{"compound": "LiNbO3-type MgTiO3", "space_group": "R3c", "method": "r²SCAN", "cell volume (hexagonal axes, Z = 6) [Å³]": 304.8}
{"compound": "LuLaCa2", "space_group": "P4mm", "method": "HSE", "unit cell volume [Å³]": 156.8, "number of formula units Z": 1}
{"compound": "BAl5N6", "space_group": "P3m1", "method": "GGA-PBEsol", "unit cell volume [Å³]": 117.0, "number of formula units Z": 1, "volume per atom [Å³]": 9.747}
{"compound": "TiBaP2", "space_group": "R-3m", "method": "DFT-LDA", "unit-cell volume (hexagonal axes) [Å³]": 256.0, "number of atoms in the cell": 12}
{"compound": "Ga3P2As", "space_group": "P3m1", "method": "GGA-PBE", "unit cell volume (Z = 1) [Å³]": 131.5, "volume per atom [Å³]": 21.92}
{"compound": "O3-NaScO2", "space_group": "R-3m", "method": "PET-OMat-S (machine-learned potential)", "cell volume V (hexagonal axes, Z = 3) [Å³]": 144.3}
{"compound": "CdPd2Ti", "space_group": "P4/mmm", "method": "vdW-DF-cx", "unit-cell volume [Å³]": 64.69, "number of formula units Z": 1}
{"compound": "tetradymite (Bi14Te13S8)", "method": "r²SCAN+D4", "unit cell volume (hexagonal axes) [Å³]": 3372, "number of formula units Z": 3, "volume per atom [Å³]": 32.11}
{"compound": "Y16Ni15PoO56", "space_group": "R-3m", "method": "r²SCAN+U", "cell volume (hexagonal axes, Z = 3) [Å³]": 2899}
{"compound": "SnZnNa2Se4", "space_group": "I-42m", "method": "r²SCAN", "unit cell volume [Å³]": 389.1, "number of atoms in the cell": 16}
{"compound": "rock-salt BaO", "space_group": "Fm-3m", "method": "GGA-PBEsol", "unit cell volume [Å³]": 169.4, "number of formula units Z": 4}
{"compound": "Sn2CuAu2Ni", "space_group": "Immm", "method": "GGA-PBEsol", "unit-cell volume (12 atoms) [Å³]": 207.4}